Computed values

DFT-HSE06 gives Co incorporated on the La site (Co_La) in amorphous lanthanum-oxygen (40 at.% La and 60 at.% O) (mean over sites) (remark: this method missed its lab check; a learned potential made the glass) an unrelaxed charge transition level from E_VBM, -1 → -2 in the -1 geometry of 4.58 eV, a vertical charge transition level below the CBM, charge -1 to -2 of 0.18 eV, an unrelaxed charge transition level from E_VBM, -2 → -1 in the -2 geometry of 2.23 eV and a vertical charge transition level below the CBM, charge -2 to -1 of 2.53 eV.

DFT-HSE06 gives Si incorporated on the O site (Si_O) in amorphous lanthanum-aluminum-oxygen (20 at.% La, 20 at.% Al and 60 at.% O) (mean over sites) (remark: this method missed its lab check; a learned potential made the glass) an unrelaxed charge transition level from E_VBM, -1 → -2 in the -1 geometry of 5.00 eV, a vertical charge transition level below the CBM, charge -1 to -2 of 0.27 eV, an unrelaxed charge transition level from E_VBM, -2 → -1 in the -2 geometry of 2.79 eV and a vertical charge transition level below the CBM, charge -2 to -1 of 2.48 eV.

DFT-HSE06 predicts that Se incorporated on the Si site (Se_Si) in amorphous Si3N4 (mean over sites) (remark: this method missed its lab check in oxides; a learned potential made the glass) has an unrelaxed charge transition level from E_VBM, +1 → 0 in the +1 geometry of 1.59 eV, a vertical charge transition level below the CBM, charge +1 to 0 of 2.72 eV, an unrelaxed charge transition level from E_VBM, -1 → 0 in the -1 geometry of 0.77 eV and a vertical charge transition level below the CBM, charge -1 to 0 of 3.44 eV.

DFT-HSE06 gives a F interstitial (F_i) in amorphous aluminum-oxygen (40 at.% Al and 60 at.% O) (mean over sites) (remark: this method missed its lab check; a learned potential made the glass) an unrelaxed charge transition level from E_VBM, 0 → -1 in the 0 geometry of 3.41 eV and a vertical charge transition level below the CBM, charge 0 to -1 of 2.08 eV.

DFT-HSE06 predicts that a Ni interstitial (Ni_i) in amorphous yttrium-oxygen (40 at.% Y and 60 at.% O) (mean over sites) (remark: this method missed its lab check; a learned potential made the glass; only 2 of 5 sites gave a value) has an unrelaxed charge transition level from E_VBM, +2 → +3 in the +2 geometry of -0.34 eV, a vertical charge transition level below the CBM, charge +2 to +3 of 5.65 eV and an unrelaxed charge transition level from E_VBM, +1 → 0 in the +1 geometry of 5.03 eV.

DFT-HSE06 gives Br on O's site in amorphous Si4O5N2 (mean over sites) (remark: this method missed its lab check in oxides; a learned potential made the glass; HSE06 spreads holes too much in silica; only 2 of 6 sites gave a value) an unrelaxed charge transition level from E_VBM, -1 → 0 in the -1 geometry of 0.85 eV and a vertical charge transition level below the CBM, charge -1 to 0 of 4.53 eV.

DFT-HSE06 predicts that a B interstitial (B_i) in amorphous zirconium-aluminum-oxygen (18.2 at.% Zr, 18.2 at.% Al and 63.6 at.% O) (mean over sites) (remark: this method missed its lab check; a learned potential made the glass; only 3 of 6 sites gave a value) has an unrelaxed charge transition level from E_VBM, +2 → +3 in the +2 geometry of 2.40 eV and a vertical charge transition level below the CBM, charge +2 to +3 of 2.99 eV.

DFT-HSE06 predicts that Br incorporated on the O site (Br_O) in amorphous tantalum-oxygen (28.6 at.% Ta and 71.4 at.% O) (mean over sites) (remark: this method missed its lab check; a learned potential made the glass) has an unrelaxed charge transition level from E_VBM, 0 → +1 in the 0 geometry of 3.36 eV and a vertical charge transition level below the CBM, charge 0 to +1 of 1.53 eV.

DFT-HSE06 gives a Fe interstitial (Fe_i) in amorphous hafnium-silicon-oxygen (16.7 at.% Hf, 16.7 at.% Si and 66.7 at.% O) (mean over sites) (remark: this method missed its lab check; a learned potential made the glass; often inside a band) an unrelaxed charge transition level from E_VBM, +2 → +3 in the +2 geometry of -0.69 eV and a vertical charge transition level below the CBM, charge +2 to +3 of 6.63 eV.

DFT-HSE06 predicts that P incorporated on the Ga site (P_Ga) in amorphous gallium-oxygen (40 at.% Ga and 60 at.% O) (mean over sites) (remark: this method missed its lab check; a learned potential made the glass; only 2 of 6 sites gave a value) has an unrelaxed charge transition level from E_VBM, +1 → +2 in the +1 geometry of 0.57 eV and a vertical charge transition level below the CBM, charge +1 to +2 of 3.21 eV.

DFT-HSE06 gives holes trapped by the film itself in amorphous scandium-oxygen (40 at.% Sc and 60 at.% O) (mean over sites) (remark: this method missed its lab check; a learned potential made the glass) an unrelaxed charge transition level from E_VBM, +1 → 0 in the +1 geometry of 2.68 eV and a vertical charge transition level below the CBM, charge +1 to 0 of 2.81 eV.

DFT-HSE06 predicts that Ag incorporated on the Si site (Ag_Si) in amorphous hafnium-silicon-nitrogen-oxygen (18.2 at.% Hf, 18.2 at.% Si, 18.2 at.% N and 45.5 at.% O) (mean over sites) (remark: this method missed its lab check in oxides; a learned potential made the glass) has an unrelaxed charge transition level from E_VBM, -3 → -2 in the -3 geometry of 1.15 eV and a vertical charge transition level below the CBM, charge -3 to -2 of 3.24 eV.

DFT-HSE06 predicts that Sc incorporated on the Al site (Sc_Al) in amorphous aluminum-nitrogen (50 at.% Al and 50 at.% N) (mean over sites) (remark: this method missed its lab check in oxides; a learned potential made the glass; only 1 of 6 sites gave a value) has an unrelaxed charge transition level from E_VBM, +1 → 0 in the +1 geometry of 1.03 eV and a vertical charge transition level below the CBM, charge +1 to 0 of 2.46 eV.

DFT-HSE06 gives S incorporated on the Zr site (S_Zr) in amorphous zirconium-oxygen (33.3 at.% Zr and 66.7 at.% O) (mean over sites) (remark: this method missed its lab check; a learned potential made the glass; only 3 of 6 sites gave a value) an unrelaxed charge transition level from E_VBM, 0 → +1 in the 0 geometry of 0.17 eV and a vertical charge transition level below the CBM, charge 0 to +1 of 5.07 eV.

DFT-HSE06 predicts that Ni on Si's site in amorphous SiO2 (mean over sites) (remark: this method missed its lab check; a learned potential made the glass; HSE06 spreads holes too much in silica) has an unrelaxed charge transition level from E_VBM, -1 → 0 in the -1 geometry of 1.14 eV and a vertical charge transition level below the CBM, charge -1 to 0 of 6.35 eV.

DFT-HSE06 predicts that Mo on Ti's site in amorphous TiO2 (mean over sites) (remark: this method missed its lab check; a learned potential made the glass; only 1 of 6 sites gave a value) has an unrelaxed charge transition level from E_VBM, +1 → 0 in the +1 geometry of 4.04 eV and a vertical charge transition level below the CBM, charge +1 to 0 of 0.23 eV.